Simulation summary

Formula  Space group  Functional  Refractive index at 589 nm (at 7° from c)  Refractive index at 589 nm (along b)  Refractive index at 589 nm (nearly perpendicular to the bc plane)
Ba4Fe2WMoO12  C2  r²SCAN+U shifted to the HSE06 gap  1.69  2.44  3.00